Calculated properties

- SrCaGa in P4/nmm: AM05 cell volume V (Z = 2) 198.4 Å³